At the DFT-r2SCAN level, Pu2MgGe2 in P4/mbm shows an energy of formation of -0.59 eV/atom.

At the DFT-r2SCAN level, Zr4CoPdAs2 in Pm, monoclinic shows a resistivity times mean free path along worst axis of 34.3 ×10⁻¹⁶ Ω m².

At the DFT-r2SCAN level, Sc2SbSe in Pmmn, orthorhombic shows an elastic constant (C11) of 117 GPa, an elastic constant (C12) of 51.1 GPa, an elastic constant (C13) of 42.7 GPa, an elastic constant (C22) of 144 GPa, an elastic constant (C23) of 55.8 GPa and an elastic constant (C33) of 122 GPa.

At the DFT-r2SCAN level, RbAsIF3 in P-1, triclinic shows a hole mass (at 19° from [1−10]) of 2.3 m_e, a hole mass (at 12° from [110]) of 11 m_e and a hole mass (at 10° from the normal to the ab plane) of 40 m_e.

According to r2SCAN+rVV10 shifted to the HSE06 gap, HgSnCl2 in R-3m has a refractive index at long wavelengths of 2.24, an electronic permittivity of 5.02, a refractive index at 589 nm of 2.42, a birefringence at long wavelengths of 0.069, a birefringence at 589 nm of 0.084 and an onset of direct absorption at 1 per μm of 2.59 eV.

At the r2SCAN and r2SCAN+rVV10 level, In4AsP3 in P-43m, cubic shows a largest Pockels coefficient of 3.06 pm/V, a largest n3r of 100 pm/V, a largest n3r over the permittivity along the field of 7.64 pm/V and a refractive index of 3.202.

According to DFT-r2SCAN, copper(III) oxide (Cu2O3) in Fdd2, orthorhombic has a gap slope with pressure of -5.4 meV/GPa, a computed gap slope with log volume of 0.54 eV, a computed least direct gap slope with log volume of 0.59 eV and a hydrostatic bulk modulus of 100 GPa.

According to r2SCAN + spin-orbit coupling, BaFe4O7 in P63/m has a magnetic anisotropy constant of 0.17 MJ/m³ and a magnetic anisotropy energy of 0.043 meV per magnetic atom.

At the DFT-r2SCAN level, Sc5CoAu4 in P4/mmm, tetragonal shows a net moment of 0.00 μB/atom.

At the r2SCAN + spin-orbit coupling level, conduction-band electrons in NaSmTe2 in R-3m, rhombohedral (remark: The undoped crystal's own electrons and holes change the coefficient by 10 μV/K or more up to 10¹⁸ per cm³ at 900 K, and the second set's often at heavier doping and lower temperature too. Those values hang on the gap, and on giving electrons and holes the same relaxation time. r2SCAN usually makes a gap too narrow. In the DFT code and without spin-orbit coupling, HSE06 gives these bands a gap of 1.72 eV) shows a Seebeck coefficient at 600 K (doping 1e+18 per cm³) of -607 μV/K, a Seebeck coefficient at 600 K (doping 1e+19 per cm³) of -410 μV/K, a Seebeck coefficient at 600 K (doping 1e+20 per cm³) of -219 μV/K and a Seebeck coefficient at 600 K (doping 1e+21 per cm³) of -76 μV/K.

According to DFT-r2SCAN, Cd4Te3Se in P-43m, cubic has a Frohlich coupling (hole) of 0.78 and a Frohlich coupling (electron) of 0.31.

At the DFT-r2SCAN level, thallium pentaphosphide (TlP5) in Pmc21, orthorhombic shows a bulk modulus of 24 GPa.